Calculated properties

| crystal | symmetry | functional | result |
|---|---|---|---|
| TlAlCl4 | I4/mcm | DFT (r2SCAN) | conventional cell volume 621.3 Å³; number of formula units Z 4 |
| Ba2FeNbO6 | Amm2 | SevenNet-0 (machine-learned potential) | conventional cell volume (20 atoms) 281.1 Å³; volume per atom 14.05 Å³ |
| SrCaHf2O6 | P4/mmm | SevenNet-l3i5 (machine-learned potential) | conventional cell volume 140.1 Å³; number of formula units Z 1; volume per atom 14.01 Å³ |
| BaBi2O4 | R-3m | r2SCAN+D3(BJ) | conventional cell volume (hexagonal axes, 21 atoms) 426.6 Å³ |
| face-centered cubic aluminium | - | DFT (PBE) | conventional cell volume 65.88 Å³; number of atoms in the cell 4; volume per atom 16.47 Å³ |
| AgBiCl4 | C2/m | PET-MAD-S 1.6+D3(BJ) (machine-learned potential) | conventional cell volume 326.9 Å³; number of atoms in the cell 12; volume per atom 27.24 Å³ |
| calcite-type chromium(III) borate | - | PET-OMat-S (machine-learned potential) | conventional cell volume (hexagonal axes, 30 atoms) 271.7 Å³; volume per atom 9.057 Å³ |
| W2AlC | Cm | HSEsol | conventional cell volume (Z = 2) 102.1 Å³ |
| Ga4Al4P7Sb | Pm | DFT (PBEsol) | conventional cell volume 339.7 Å³; number of formula units Z 1 |
| GaIn4As5 | Cm | DFT (PBEsol) | conventional cell volume 541.2 Å³; number of formula units Z 2 |
| MnCu2Ti2F14 | Cm | PBE+U | conventional cell volume (Z = 2) 518.7 Å³; volume per atom 13.65 Å³ |
| BaAgBr6 | R-3m | PET-MAD-S 1.6 (machine-learned potential) | conventional cell volume (hexagonal axes) 759.3 Å³; number of formula units Z 3 |
| YAg3B | Pm-3m | DFT (PBE) | conventional cell volume 90.63 Å³; number of formula units Z 1 |
| RbSeO2F | P21/m | DFT (PBEsol) | conventional cell volume (10 atoms) 199.8 Å³ |
| CaMn2Bi2 | P-3m1 | r2SCAN+rVV10 | conventional cell volume 138.3 Å³; number of formula units Z 1 |
| Nb2MoGe2 | P4/mbm | vdW-DF2 | conventional cell volume (Z = 2) 175.7 Å³ |